Simulation summary

* CsSrIrH6 in P312, trigonal: r²SCAN shifted to the HSE06 gap + spin-orbit coupling direct absorption onset at α = 1 μm⁻¹ 3.88 eV, theoretical onset energy in excess of the band gap Eg 0.49 eV, direct absorption onset at α = 10 μm⁻¹ 4.89 eV, 589 nm absorption coefficient due to k-conserving transitions 0.00 per μm, maximum theoretical PV efficiency for a 0.5-micrometer-thick absorber (direct absorption only) 0.4 %
* KTl2SbCl6 in R3, rhombohedral: r²SCAN+rVV10 shifted to the HSE06 gap direct absorption onset at α = 1 μm⁻¹ 3.96 eV, theoretical onset energy in excess of the band gap Eg 0.05 eV, direct absorption onset at α = 10 μm⁻¹ 4.35 eV, 589 nm absorption coefficient due to k-conserving transitions 0.00 per μm, maximum theoretical PV efficiency for a 0.5-micrometer-thick absorber (direct absorption only) 0.0 %
* CsTiCl5 in Imm2, orthorhombic: r²SCAN+rVV10 shifted to the HSE06 gap direct absorption onset at α = 1 μm⁻¹ 3.94 eV, theoretical onset energy in excess of the band gap Eg 0.07 eV, direct absorption onset at α = 10 μm⁻¹ 4.06 eV, 589 nm absorption coefficient due to k-conserving transitions 0.00 per μm, maximum theoretical PV efficiency for a 0.5-micrometer-thick absorber (direct absorption only) 0.1 %
* NaBiCd2F8 in I4/mmm, tetragonal: r²SCAN shifted to the HSE06 gap direct absorption onset at α = 1 μm⁻¹ 6.10 eV, theoretical onset energy in excess of the band gap Eg 0.47 eV, direct absorption onset at α = 10 μm⁻¹ 6.38 eV, 589 nm absorption coefficient due to k-conserving transitions 0.00 per μm, maximum theoretical PV efficiency for a 0.5-micrometer-thick absorber (direct absorption only) 0.0 %
* Y6PoO12 in R-3, rhombohedral: r²SCAN shifted to the HSE06 gap direct absorption onset at α = 1 μm⁻¹ 2.96 eV, theoretical onset energy in excess of the band gap Eg 0.13 eV, direct absorption onset at α = 10 μm⁻¹ 3.89 eV, 589 nm absorption coefficient due to k-conserving transitions 0.00 per μm, maximum theoretical PV efficiency for a 0.5-micrometer-thick absorber (direct absorption only) 4.6 %
* TlCoGaF6 in C2, monoclinic: r²SCAN+U shifted to the HSE06 gap direct absorption onset at α = 1 μm⁻¹ 5.97 eV, theoretical onset energy in excess of the band gap Eg 0.86 eV, direct absorption onset at α = 10 μm⁻¹ 6.68 eV, 589 nm absorption coefficient due to k-conserving transitions 0.00 per μm, maximum theoretical PV efficiency for a 0.5-micrometer-thick absorber (direct absorption only) 0.0 %
* La2SnF8 in C2/m, monoclinic: r²SCAN shifted to the HSE06 gap direct absorption onset at α = 1 μm⁻¹ 5.81 eV, theoretical onset energy in excess of the band gap Eg 0.21 eV, direct absorption onset at α = 10 μm⁻¹ 5.83 eV, 589 nm absorption coefficient due to k-conserving transitions 0.00 per μm, maximum theoretical PV efficiency for a 0.5-micrometer-thick absorber (direct absorption only) 0.0 %